## In$_{2}$Pd$_{2}$Ba (#139)
r²SCAN results
main component V$_{zz}$ of the EFG tensor at Ba: 0.38 ×10²¹ V/m²
EFG asymmetry parameter η at the Ba site: 0.00
magnitude of e²qQ/h at the Ba site: 2.19 MHz
highest nuclear quadrupole resonance frequency of barium: 1.09 MHz